r2SCAN gives Sr2YAlS5 (#36) a phonon cutoff frequency of 519 cm⁻¹, a highest zone-centre LO frequency of 519 cm⁻¹, a first moment of the normalized phonon density of states of 203 cm⁻¹, a first-moment Debye temperature of 390 K, a width of the largest phonon bandgap of 52 cm⁻¹ and an E_ZPE of 37.8 meV/atom.
r2SCAN+rVV10 gives GaOCl (gallium oxychloride) (#59) a phonon cutoff frequency of 748 cm⁻¹, a first moment of the normalized phonon density of states of 296 cm⁻¹, a first-moment Debye temperature of 568 K, a width of the largest phonon bandgap of 0 cm⁻¹, an E_ZPE of 55.1 meV/atom and an isochoric specific heat capacity (298 K) of 0.509 J g⁻¹ K⁻¹.
rVV10 gives C26H12Cl4GaSe14 (P21/m) (on the lattice of C26H12Cl4GaS14) a D(E) averaged from about 0.4 eV below to about 0.4 eV above EF of 0.054 states/eV per atom.
r2SCAN predicts that VGeSi (#153) has a DOS at EF of 0.44 per eV per atom.